Ag5(PO4)Se (P4/nmm), mobile electrons by r2SCAN + SOC (remark: The undoped crystal's own electrons and holes change the coefficient by 10 μV/K or more up to 10¹⁸ per cm³ at 600 K and up to 10¹⁹ at 900 K, and the second set's often at heavier doping and lower temperature too. Those values hang on the gap, and on giving electrons and holes the same relaxation time. r2SCAN usually makes a gap too narrow. HSE06 gives these bands a gap of 1.34 eV) -> peak thermoelectric power factor per relaxation time at 300 K 2.1 ×10¹⁰ W/(m K² s), peak thermoelectric power factor per relaxation time at 600 K 5.7 ×10¹⁰ W/(m K² s), peak thermoelectric power factor per relaxation time at 900 K 10 ×10¹⁰ W/(m K² s)
TiNb4S8 (P63/mmc) by HSE06 hybrid DFT -> size of the largest magnetic moment inside any titanium atomic sphere 0.75 Bohr magnetons